DFT results

compound, symmetry, system, functional, result
BaCa2Si3O9, "P-1, triclinic", -, diffusion Monte Carlo on cohesion (with LDA's fixed nodes), cohesive energy by diffusion Monte Carlo 6.31 eV per atom
BaRu3Sn6, "Cmcm, orthorhombic", 99Ru nuclear gamma resonance (NGR) spectrum, DFT (r2SCAN), mean isomer shift against Ru metal -0.59 mm/s